Simulation summary

CrNiP in P-62m; DFT-HSE06; mean density of states in a window of roughly ±0.2 eV centred on EF 0.118 states/eV per atom; spin polarisation near the Fermi level 21.63 %; highest spin moment of any atom 3.351 μ_B
NbPd2 in I4/mmm, (110) face, film thickness 9.4 Å; optB88-vdW; mean density of states in a window of roughly ±0.2 eV centred on EF 0.827 states/eV per atom
Ta2NbAsP2 in Amm2, uniaxial ε_[001] = -3%, ε⊥ = 0; DFT (LDA); mean density of states in a window of roughly ±0.2 eV centred on EF 0.158 states/eV per atom; energy difference ΔE with respect to the unstrained lattice 13.96 meV/atom; uniaxial tensile stress (negative in compression) -9.560 GPa
Pt4GeSi in P4/mmm; PBEsol+SOC; mean density of states in a window of roughly ±0.2 eV centred on EF 0.278 states/eV per atom
Ru5Pt in P-6m2, (11-20) face, film thickness 5.4 Å; DFT-HSE06; mean density of states in a window of roughly ±0.2 eV centred on EF 0.801 states/eV per atom
Hf3Ru2Pt in P4/mmm; SOGGA; mean density of states in a window of roughly ±0.2 eV centred on EF 0.545 states/eV per atom
NdAuIn3 in I4mm, in the NdCuIn3 lattice; mBEEF; mean density of states in a window of roughly ±0.2 eV centred on EF 1.462 states/eV per atom; spin polarisation near the Fermi level 77.68 %; highest spin moment of any atom 3.090 μ_B
SrPbO3 in Pm-3m; DFT-r2SCAN; mean density of states in a window of roughly ±0.2 eV centred on EF 0.116 states/eV per atom
MgVRh4Ga2 in P4/mmm; DFT-r2SCAN; mean density of states in a window of roughly ±0.2 eV centred on EF 0.430 states/eV per atom; spin polarisation near the Fermi level 56.27 %; highest spin moment of any atom 1.080 μ_B
SnAu in Pm-3m, (110) surface, 14.8 Å film; PBEsol+D3(BJ); mean density of states in a window of roughly ±0.2 eV centred on EF 0.432 states/eV per atom
Ti3TaIn2 in P4/mmm; LDA (VWN); mean density of states in a window of roughly ±0.2 eV centred on EF 0.750 states/eV per atom
Ag2S3 in R-3m, at 2.5 GPa; r2SCAN+D4; mean density of states in a window of roughly ±0.2 eV centred on EF 0.425 states/eV per atom
Cr5Co in Cmmm; DFT (LDA); mean density of states in a window of roughly ±0.2 eV centred on EF 0.963 states/eV per atom; spin polarisation near the Fermi level 17.45 %; highest spin moment of any atom 1.059 μ_B
Mg2In in P-62m, in the Mg2Ge lattice; DFT-PBEsol; mean density of states in a window of roughly ±0.2 eV centred on EF 0.455 states/eV per atom
CaIrNiSi2 in I-4m2; DFT-HSE06; mean density of states in a window of roughly ±0.2 eV centred on EF 0.372 states/eV per atom; Hill-averaged shear modulus GH 78.69 GPa; VRH-averaged elastic modulus E 196.8 GPa; elastic stiffness coefficient c11 211.6 GPa; elastic stiffness coefficient c12 69.43 GPa; elastic stiffness coefficient c13 104.1 GPa
Cr4C3O in Cmmm; DFT-HSE06; mean density of states in a window of roughly ±0.2 eV centred on EF 0.122 states/eV per atom; spin polarisation near the Fermi level 54.51 %; highest spin moment of any atom 2.667 μ_B